Computed values

crystal & symmetry & theory & cell volume V (28 atoms) [Å³] \\
\hline
orthorhombic ReRb$_2$S$_4$ & Pnma, no. 62 & r2SCAN+rVV10 & 810.9 \\